First-principles data

rutile GeO2 in P42/mnm, Ru substituting for Ge, 1 in 16 | DFT (LDA) (remark: doubtful: it includes the strain energy of another functional's geometry) | substitution energy: 2.52 eV
Li4SrP2 in R-3m | DFT (r2SCAN) | shear modulus: 38.3 GPa | elastic modulus (E): 89.1 GPa | ν: 0.16 | density: 2.36 g/cm3 | bulk modulus: 44.2 GPa | elastic anisotropy (universal index): 0.26
Nd₄MgIr(111) slab in F-43m, #216, 3 Nd termination above Mg and, on the other side, 3 Nd termination above Mg₃Ir | DFT (r2SCAN) | average surface energy of the two slab faces: 0.95 J m-2 | average tensile surface stress (τ11 + τ22)/2: 0.7 N/m
Ca₂Au₇Al₃ in P2/m, #10 | DFT (r2SCAN) | real part of the relative permittivity at 633 nm: -13 | imaginary permittivity ε″ at 633 nm: 8.9
KCoS₂ in R3m, #160 | DFT (r2SCAN) | directionally averaged hole effective mass (harmonic mean): 2.487 m_e
BaPt₆B₄ in P-3m1, #164 | DFT (r2SCAN) | bare Drude plasma energy: 4.25 eV | lowest unscreened intraband plasma energy over electric-field directions: 3.97 eV | first (lowest) plasmon energy: 14.80 eV | solar absorptance αs (opaque): 50 % | fraction of daylight transmitted by a 10-nm-thick film: 32 % | width of the hyperbolic region: 0.04 eV
Mg(0001)/MgGeAs₂(110) stack | r²SCAN+rVV10 (remark: this method failed a lab check: work of separation) | W_sep: 1.13 J m-2
Au₃Sn₂ in Fdd2, #43 | DFT (r2SCAN) | interband part of Im ε(ω) at a photon energy of 0.5 eV: 173 | interband part of Im ε(ω) at a photon energy of 0.75 eV: 112 | interband part of Im ε(ω) at a photon energy of 1 eV: 77 | interband part of Im ε(ω) at a photon energy of 1.25 eV: 49 | interband part of Im ε(ω) at a photon energy of 1.5 eV: 35 | interband part of Im ε(ω) at a photon energy of 2 eV: 24
Pt₅AgZn₄ in P4/mmm, #123 | DFT (r2SCAN) | elastic modulus c11: 307 GPa | elastic modulus c12: 107 GPa | elastic modulus c13: 167 GPa | elastic modulus c33: 218 GPa | elastic modulus c44: 80.2 GPa | elastic modulus c66: 53.6 GPa
KTl2NpBr8 in C2/m | r²SCAN+rVV10 | net magnetic moment μ: 0.33 μB/atom
NiAl in P2₁3, #198 | DFT (r2SCAN) | bare Drude plasma energy: 2.84 eV | first (lowest) plasmon energy: 18.73 eV | solar absorptance αs (opaque): 46 % | fraction of daylight transmitted by a 10-nm-thick film: 26 % | mean imaginary part of the interband dielectric function from 800 to 2500 nm: 38
MgTiIn₂ in P4/mmm, #123 | r²SCAN+rVV10 | cell volume per atom: 20.5 Å³ per atom
SrOs₄Sb₁₂ in Im-3, #204 | DFT (r2SCAN) | EFG tensor eigenvalue Vzz for Sr: 0.00 ×10²¹ V/m² | EFG tensor eigenvalue Vzz for Sb: -21.5 ×10²¹ V/m² | η of the EFG at Sb: 0.43 | Sb quadrupolar coupling constant CQ (absolute value): 282 MHz | highest nuclear quadrupole resonance frequency of antimony: 81.8 MHz
ordered GeSe₀.₂₅Te₀.₇₅ in Pmc2₁, #26 | hybrid DFT (HSE06) | theoretical minimum direct energy gap: 0.797 eV
K3GdP2S8 in P21 | r²SCAN+rVV10 | magnetization: 0.23 T
Y₂MgCu₁₆ in R3m, #160 | DFT (r2SCAN) | EFG tensor eigenvalue Vzz for Mg: 0.69 ×10²¹ V/m² | η of the EFG at Mg: 0.00 | Mg quadrupolar coupling constant CQ (absolute value): 3.33 MHz | highest nuclear quadrupole resonance frequency of magnesium: 0.998 MHz
CuNbO₃ in R-3, #148 | DFT (r2SCAN) | net magnetic moment μ: 0.00 μB/atom
P₄N₄Br₈ in P4₂/n, #86 | r²SCAN+rVV10 | P–N nearest-neighbor distance: 1.58 Å | P–Br nearest-neighbor distance: 2.18 Å
GeSiO₃ in Pm-3m, #221 | DFT (PBEsol) | cell volume per atom: 9.2 Å³ per atom
VMnFe₂ in P4/mmm, #123 | DFT (r2SCAN) | Fermi-level density of states: 0.71 per eV per atom
MgHg2CdS4 in I-42m, holes | HSE06+SOC | maximum power factor per unit relaxation time (PF/τ) at 300 K: 15 ×10¹⁰ W/(m K² s) | maximum power factor per unit relaxation time (PF/τ) at 600 K: 46 ×10¹⁰ W/(m K² s) | maximum power factor per unit relaxation time (PF/τ) at 900 K: 74 ×10¹⁰ W/(m K² s)
TiPt6Zn in P4/mmm | DFT (r2SCAN) | EFG tensor eigenvalue Vzz for Ti: -0.16 ×10²¹ V/m² | η of the EFG at Ti: 0.00 | Ti quadrupolar coupling constant CQ (absolute value): 0.958 MHz | highest nuclear quadrupole resonance frequency of titanium: 0.205 MHz | EFG tensor eigenvalue Vzz for Zn: 0.93 ×10²¹ V/m² | η of the EFG at Zn: 0.00
TiVZn in P21/m | DFT (r2SCAN) | log-log slope of magnetic moment versus volume: 3.10 | bulk modulus: 112 GPa
Pd₄Pt₅Cu₂ in C2/m, #12, XPS Pt 4f signal, reference: platinum, in space group 225 | DFT (r2SCAN) | core-electron binding energy (CEBE) measured from the Fermi level: 70.99 eV | core-level shift: -0.08 eV | initial-state core-level shift: -0.23 eV | final-state part of the XPS binding energy shift: 0.16 eV